Within r2SCAN, KMnFeAs₂ in Cccm is found to have a volume of the unit cell (Z = 4) of 455.6 Å³.
Within SevenNet-l3i5+D3(BJ) (machine-learned potential), LiNO₃ in R3m is found to have a unit cell volume (hexagonal axes, Z = 3) of 172.0 Å³.
Within r2SCAN, Mn₃Pt₁₂Au in P4/mmm is found to have a unit cell volume of 242.6 Å³, a number of atoms in the cell of 16 and a volume per atom of 15.16 Å³.
Cu₃PSe₄ in Pmn2₁ was studied in r2SCAN+rVV10, where its cell volume V equals 321.6 Å³, its number of atoms in the cell equals 16 and its volume per atom equals 20.10 Å³.
Within rVV10, C₄H₅N₃O₅ in P-1 is found to have a cell volume (34 atoms) of 322.4 Å³.
ScGeSe₃ in Cmc2₁ was studied in HSE06+D3, where its unit cell volume equals 452.4 Å³ and its number of formula units Z equals 4.
Within r2SCAN, Mg3P2 in Pn-3m is found to have a unit cell volume of 214.0 Å³, a number of formula units Z of 2 and a volume per atom of 21.40 Å³.
Within r2SCAN, WMoN₄ in P1 is found to have a volume of the conventional unit cell of 1193 Å³ and a number of atoms in the cell of 78.
Within r2SCAN+rVV10, CeScSi in I4/mmm is found to have a unit cell volume (12 atoms) of 293.3 Å³.
Within r2SCAN, Hf4Ta5C5N4 in I4/mmm is found to have a unit cell volume (36 atoms) of 409.0 Å³ and a volume per atom of 11.36 Å³.
Within r2SCAN, YMgPb in I4/mmm is found to have a unit cell volume (12 atoms) of 317.3 Å³.
PbSnSeS in Pmm2 was studied in r2SCAN, where its conventional cell volume equals 219.3 Å³ and its number of atoms in the cell equals 8.
Within r2SCAN+rVV10, Pt₄Cu in I4/m is found to have a volume of the unit cell (Z = 2) of 144.6 Å³.
Within rVV10, Mn₂CoGe in P4/mmm is found to have a unit-cell volume (Z = 1) of 48.94 Å³ and a volume per atom of 12.24 Å³.
Within r2SCAN, ZrIrP in Pnma is found to have a unit cell volume (12 atoms) of 184.4 Å³ and a volume per atom of 15.37 Å³.
Mg2Ag6In in P42/mnm was studied in r2SCAN, where its volume of the conventional unit cell (Z = 2) equals 324.2 Å³.
Within HSE06, VCo₂Zn in P4/mmm is found to have a unit cell volume (Z = 1) of 45.77 Å³.
Within PET-OMat-S+D3(BJ) (machine-learned potential), MgCdZn2Se2S2 in Cm is found to have a volume of the unit cell of 370.5 Å³ and a number of formula units Z of 2.
Na₂ZrOsO₆ in Fm-3m was studied in r2SCAN, where its volume of the conventional unit cell (Z = 4) equals 496.8 Å³.
Within MACE-MPA-0+D3(BJ) (machine-learned potential), ScRhTe in F-43m is found to have a unit-cell volume (Z = 4) of 241.4 Å³ and a volume per atom of 20.11 Å³.
Al₂Ga₂PAs₃ in Pmm2 was studied in PET-OMAD-S (machine-learned potential), where its cell volume equals 177.3 Å³ and its number of formula units Z equals 1.
CdN₆ in C2 was studied in PET-OMAD-S (machine-learned potential), where its unit cell volume (Z = 4) equals 413.1 Å³ and its volume per atom equals 14.75 Å³.
Within SevenNet-0 (machine-learned potential), SbNbO₄ in P2₁/c is found to have a unit cell volume (Z = 4) of 346.9 Å³ and a volume per atom of 14.45 Å³.
Sn₃C₂Ge in I-4m2 was studied in PBEsol, where its conventional cell volume equals 240.8 Å³ and its number of atoms in the cell equals 12.